formula  space group  functional  result
beta-sodium thioantimonate  -  DFT-HSE06  theoretical minimum vertical gap between the valence and conduction bands 3.14 eV; theoretical band gap with SOC 3.10 eV; theoretical lowest direct bandgap including spin-orbit interaction 3.13 eV
orthorhombic Gd₂Mo₃O₁₂ (gadolinium molybdate)  Pba2  DFT-r2SCAN  theoretical minimum vertical gap between the valence and conduction bands 4.04 eV
NaCuSi3S7  P31  DFT-HSE06  theoretical minimum vertical gap between the valence and conduction bands 1.93 eV
tetragonal Na₂BaSiS₄  I4̄2m  DFT-r2SCAN  theoretical minimum vertical gap between the valence and conduction bands 3.35 eV